First-principles data

Task: estimate the r2SCAN with HSE06 band edges result for H at an interstitial site in chalcopyrite BeGeP₂.
Answer: (+1/-1) defect level above the top of the valence band 1.28 eV and (+1/-1) defect level below the bottom of the conduction band 0.34 eV

Task: estimate the r²SCAN result for BaSc3(BO3)4 (space group R32).
Answer: O c-axis RMS displacement at 298 K 0.107 Å and rms displacement of O perpendicular to c at 298 K 0.088 Å

Q: What does r²SCAN give for strontium gold fluoride (SrAuF₆) (space group P1̄)?
A: The stiffness coefficient c44 is 33.3 GPa, the stiffness coefficient c55 is 26.0 GPa, the stiffness coefficient c66 is 35.3 GPa, the stiffness coefficient c14 is 10.7 GPa, the stiffness coefficient c15 is -2.8 GPa and the stiffness coefficient c16 is -3.3 GPa.

Q: What does DD-RSH-CAM give for a Nb dopant on a Ti site in SrTiO₃ (STO) (space group P4mm) (remark: By its imaginary polar vibration the perfect crystal would distort at 0 K, and these numbers are for the undistorted form)?
A: The (+1/0) defect level above the top of the valence band is 4.32 eV and the (+1/0) defect level below the bottom of the conduction band is 0.00 eV.